## orthorhombic ordered NbW0.5Mo1.5 [Cmmm]
r2SCAN+SOC results
cell volume (24 atoms): 392.7 Å³
volume per atom: 16.36 Å³